PbSr (P4/mmm) / PBE (remark: doubtful: the cell and its end members may not have kept one structure) / ΔE$_{mix}$ vs. Fm-3m Sr and Fm-3m Pb -510.4 meV/atom